Computed values

## ZrNi15Sb4 in P4/mmm
DFT-r2SCAN results
remark: the magnetic order is undecided
largest atomic moment: 0.13 μB
magnetisation: 0.04 T
size of the spin polarisation at Fermi level: 15 %
lead of parallel spins over the best other order: 1 meV per magnetic atom

## ZrTiGe2O8 in Immm, at 5 GPa
SG4 results
lowest optical phonon at the zone centre (negative if imaginary): 24.45 cm⁻¹

## HgVF6 in R-3
DFT-r2SCAN results
bulk modulus: 23 GPa

## Zr4Rh in I4/m
DFT-r2SCAN results
nearest neighbours (Zr–Rh): 2.85 Å

## Na2S4O6·2H2O in C2, holes
HSE06+SOC results
highest power factor over relaxation time (300 K): 15 ×10¹⁰ W/(m K² s)
highest power factor over relaxation time (600 K): 20 ×10¹⁰ W/(m K² s)
highest power factor over relaxation time (900 K): 22 ×10¹⁰ W/(m K² s)

## MgZn2Se3 in I-4m2
WC results
lowest optical phonon at the zone centre (negative if imaginary): 59.90 cm⁻¹

## stannite-type Cu2ZnSiTe4
the study of doping limits (r2SCAN+rVV10, against HSE06's band edges) results
n-type doping limit below the conduction-band bottom: 0.698 eV
p-type doping limit above the valence-band top: -0.13 eV

## Ag2CuNpO6 in C2/m
r2SCAN+U results
mean Bader basin volume (Ag): 17.1 Å³
mean Bader basin volume (Cu): 10.8 Å³
mean Bader basin volume (Np): 13.3 Å³
mean Bader basin volume (O): 12.3 Å³